First-principles data

Task: estimate the HSE06 result for Sr3Fe2TiO9 (P-3m1).
Answer: theoretical gap of one spin 2.22 eV

Task: estimate the MACE-MPA-0 (machine-learned potential) result for Au5Pt (#189).
Answer: formation energy 0.03 eV/atom

Task: estimate the r2SCAN result for BaGa4Pd6 (#187).
Answer: unscreened plasma energy of free electrons 3.67 eV, least unscreened plasma energy over polarisations 3.59 eV, lowest plasmon 11.77 eV, plasmonic quality −ε1/ε2 at 633 nm 0.20, sunlight absorbed by an opaque piece 40 % and daylight through a 10 nm film 28 %

Q: What does r2SCAN give for Li4Ca3Ge2N6 (C2/m)?
A: The electrons per atom (filled shells, Ge 4s) is 1.0, the band centre from the valence band top (filled shells, Ge 4s) is -10.15 eV, the electrons per atom (filled shells, Ge 4p) is 1.2, the band centre from the valence band top (filled shells, Ge 4p) is -3.54 eV, the electrons per atom (filled shells, N 2p) is 4.6 and the band centre from the valence band top (filled shells, N 2p) is -1.82 eV.

Task: estimate the r2SCAN result for Al3AsNP (#156) (at a pressure of 8 GPa).
Answer: lowest optical phonon at the zone centre (negative if imaginary) 75.52 cm⁻¹

Q: What does r2SCAN give for Ir2MgMn (#123)?
A: The states at Fermi level with spin-orbit coupling is 0.46 per eV per atom and the cohesive energy with spin-orbit coupling is 4.81 eV/atom.

Task: estimate the PBEsol result for Hf2SnN MAX phase (P63/mmc).
Answer: density of states within about 0.2 eV of the Fermi level 0.380 states/eV per atom, shear modulus (Hill average) 82.95 GPa, Young's modulus (Hill average) 212.6 GPa, elastic constant C11 254.2 GPa, elastic constant C12 101.2 GPa and elastic constant C13 119.7 GPa

Q: What does r²SCAN+U+rVV10 shifted to the HSE06 gap give for I4MgTi (#10)?
A: The theoretical onset above band gap is 0.23 eV, the onset of direct absorption at 10 per μm is 4.59 eV, the direct absorption at 589 nm is 0.00 per μm and the efficiency of an ideal solar cell 0.5 μm thick by direct absorption is 3.3 %.

Task: estimate the r2SCAN result for N4ScTi4 (#87).
Answer: formation energy -1.82 eV/atom

Q: What does r²SCAN+rVV10 give for Cu2GaInTe4 (#121) (at a temperature of 600 K)?
A: The frequency below which heat is carried in 100 nm grains (50%) is 42 cm-1 and the frequency below which heat is carried in 100 nm grains (90%) is 90 cm-1.

Task: estimate the r²SCAN+rVV10 result for Cl2NbSSe (#2).
Answer: nearest neighbours (Se–S) 2.15 Å, nearest neighbours (Nb–S) 2.48 Å and nearest neighbours (Nb–Cl) 2.58 Å

Q: What does r²SCAN+rVV10 give for At6CsPa (#166)?
A: The energy above hull is 2 meV/atom, the density is 6.64 g/cm³ and the formation energy with spin-orbit coupling is -0.914 eV/atom.